Calculated properties

We ran DFT-r2SCAN on gallium orthovanadate (space group No. 65) and found that its unit cell volume is 117.7 Å³ and its number of formula units Z is 2.

We ran DFT-r2SCAN on intermetallic Mn5FeGa2 (space group No. 115) and found that its unit cell volume is 104.7 Å³, its number of formula units Z is 1 and its volume per atom is 13.09 Å³.

We ran DFT-r2SCAN on Ce2Sc2Si2O (space group No. 139) and found that its unit cell volume (Z = 2) is 293.3 Å³.

When CdHg2ZnTe4 (cadmium mercury zinc telluride) (space group No. 8) is calculated with Stillinger-Weber (force field), the unit cell volume is 517.6 Å³ and the number of formula units Z is 2.